According to r2SCAN, TaCuGe (Pnma) has a partial DOS of Ta 5d states at EF per eV and Ta atom of 0.16, a partial DOS of Cu 3d states at EF per eV and Cu atom of 0.023, a partial DOS of Ge 4s states at EF per eV and Ge atom of 0.002 and a partial DOS of Ge 4p states at EF per eV and Ge atom of 0.030.